Calculated properties

At the r²SCAN level, Ca3RhGe3 (Cmcm) shows an absorption of a small sphere in water (400 to 700 nm) of 19 μm²/μm³ and an absorption of a small sphere in water (700 to 1350 nm) of 5.0 μm²/μm³.
According to HSE06, Ba2Ag(BO3)2 (C2/m) has a calculated least direct gap of 2.05 eV.
According to r²SCAN+rVV10, a neutral S vacancy in CdInPS (R3m) (S-rich) has a defect formation energy of 3.10 eV.
At the HSE06 level, the Sb_Sn defect in tin disulfide (R-3m) (Wyckoff position 3a (0, 0, 0)) shows a transition level above valence band (+1/0) of 1.43 eV, a transition level below conduction band (+1/0) of 0.84 eV, a transition level above valence band (0/-1) of 1.93 eV and a transition level below conduction band (0/-1) of 0.34 eV.